With PBEsol, we obtain for Cr1 N3 Ta1 Ti1 in No. 164 (remark: another spin order may be lower) a total spin moment of 2.00 μB/formula unit.
With r²SCAN+rVV10, we obtain for Cs2HgSnTe4 in I-42m a total magnetic moment per formula unit of 0.00 μB.
With r²SCAN0, we obtain for O9 Rb4 Re2 in No. 1 a magnetic moment per formula unit of 0.00 μB.
With r2SCAN, we obtain for Ag1 O1 in No. 14 a magnetic moment per formula unit of 0.00 μB.